Calculated properties

compound, space group, case, functional, linear specific heat coefficient γ [mJ/(mol K²)]
NbCo₄Pt, F4̄3m, "(001) biaxial strain, ε = +3%", PBEsol+DMFT, 76.62
TaVPd₂, P4mm, -, PBEsol+DMFT, 13.048
NbMo₂Se₂Te₄, P3m1, "(0001) biaxial strain, ε = -4.5%", PBEsol+DMFT, 10.395
Au₂NiSn, R3m, +3.6% [11̄00]/[0001] shear strain, PBEsol+DMFT, 7.080
TaMoIr₂Co₄, Amm2, -, PBEsol+DMFT, 23.776
Ti₃W₃Al₂C₄, P3̄m1, -, PBEsol+DMFT, 11.35
TaMoS₂Te₂, P3m1, -, PBEsol+DMFT, 14.562
IrCo₄Ni₃, C2/m, -, PBEsol+DMFT, 140.64
CoNi₃Al₃, Imm2, "(100)-oriented surface, d_slab = 4.0 Å", PBEsol+DMFT, 52.297
Pd5Sn, C2/m, on the lattice of Au5Sn, PBEsol+DMFT, 7.092
CoNi2, C2/m, -, PBEsol+DMFT, 62.28
TaRh, P4/mmm, -, PBEsol+DMFT, 3.502
Co₂ZnPb, Immm, -, PBEsol+DMFT, 20.416
Fe₅CoNi, R3m, "(101̄0) biaxial strain, ε = +4.5%", PBEsol+DMFT, 107.31
Co4PtNi4, I4/mmm, "(110) surface, 10.6 Å film", PBEsol+DMFT, 237.51
BaPd2Sn2, C2/m, -, PBEsol+DMFT, 6.405
Sr3Ta2TiO9, P-3m1, -1.6% uniaxial strain along [11-20], PBEsol+DMFT, 12.06
Ti6W5Al, Immm, -, PBEsol+DMFT, 31.18
RhAsS, Pmn21, "(010) surface, 9.4 Å film", PBEsol+DMFT, 2.106
LiRuO₃, Pnma, "(001)-oriented surface, d_slab = 5.0 Å", PBEsol+DMFT, 11.025
WTiS₄, P6̄m2, -, PBEsol+DMFT, 3.228
Ti5Co6Cu, Immm, -, PBEsol+DMFT, 35.52
MgV₃N, Pm3̄m, -, PBEsol+DMFT, 38.410
NbRuMo4, Cmmm, -, PBEsol+DMFT, 13.404
CaCoAgSi₂, I4̄m2, lattice parameters set to CaCoCuSi₂ values, PBEsol+DMFT, 13.340
TaFeB, P-62m, "(10-10) surface, 20.5 Å film", PBEsol+DMFT, 5.748
Rh₅Ni₃, Cmmm, lattice parameters set to Cu₅Ni₃ values, PBEsol+DMFT, 50.040
V₄PtZn, P4/mmm, -, PBEsol+DMFT, 19.788
Zr4Fe2As3, Amm2, -, PBEsol+DMFT, 90.00
Mg₂Co₃Ga, P6₃/mmc, "(101̄0)-oriented surface, d_slab = 8.4 Å", PBEsol+DMFT, 85.44
NbTaCo₃Ir, R3m, -, PBEsol+DMFT, 35.736
NbCo₄Al₃, I4/mmm, "(001) biaxial strain, ε = -2%", PBEsol+DMFT, 27.552